Calculated properties

When RuSeS [P2₁3] is calculated with r2SCAN (remark: signs depend on the cell's orientation), the ions' part of the Pockels coefficient (r41) is 0.01 pm/V.

We ran HSE06 + SOC on electrons as charge carriers in ZnSiO₃ ilmenite and found that its highest power factor over relaxation time (300 K) is 2.5 ×10¹⁰ W/(m K² s), its highest power factor over relaxation time (600 K) is 7.0 ×10¹⁰ W/(m K² s) and its highest power factor over relaxation time (900 K) is 13 ×10¹⁰ W/(m K² s).